At the hybrid DFT (HSE06) level, Ba2SnTe3 (Pnma) shows a calculated bandgap of 0.99 eV. According to hybrid DFT (HSE06), TlRe6Se8Cl3 (P-1, No. 2) has a calculated bandgap of 2.18 eV. At the hybrid DFT (HSE06) level, Sc2HfO5 (C2/c) shows a calculated bandgap of 5.83 eV. At the DFT (r2SCAN) level, LuZn3GaO6 (R3m) shows a calculated bandgap of 2.01 eV. At the N12-SX level, ordered Cd0.25Zn0.75Te (P-4m2, No. 115) shows a calculated bandgap of 1.99 eV. At the hybrid DFT (HSE06) level, Ag2InBSe4 (I-4) shows a calculated bandgap of 1.55 eV. According to DFT (LDA), TaNi6Sn (P4/mmm) (-2% biaxial strain in the (110) plane) has a calculated bandgap of 0.00 eV. According to DFT (PBEsol), a (001) slab of Rh-Pd compound Rh4Pd (approximately 14 Å thick, {110} in cubic notation, with iridium replacing the outermost rhodium) has a calculated bandgap of 0.00 eV. According to hybrid DFT (HSE06), the (110) ordered In0.5Ga0.5Bi surface (I-42d, No. 122) (9.2 Å thick) has a calculated bandgap of 0.55 eV. At the DFT (PBEsol) level, the Mg-Y-Ni compound MgY2Ni9 (R3m, No. 160) (biaxial ε_∥ = -1.5%, (10-10) plane) shows a calculated bandgap of 0.00 eV. At the evGW0@PBEsol level, BeCd3S4 (I-42m) shows a calculated bandgap of 2.65 eV. At the RS-DDH+SOC level, lanthanum bismuth aluminum oxide (LaBiAl2O6) (Imm2, No. 44) (+1.5% strain applied along the [100] axis) shows a calculated bandgap of 4.72 eV. At the BEEF-vdW level, NiBi2O6 (P42/mnm) (spins alternating (001) planes) shows a calculated bandgap of 0.00 eV. At the hybrid DFT (HSE06) level, KNaLa2V2O8 (P4mm) shows a calculated bandgap of 2.91 eV. According to hybrid DFT (HSE06), Ga5P2AsSb2 (R3m) (on the lattice of In5P2AsSb2) has a calculated bandgap of 0.00 eV. According to DFT (r2SCAN), Ta3Al2C (P4132) has a calculated bandgap of 0.00 eV.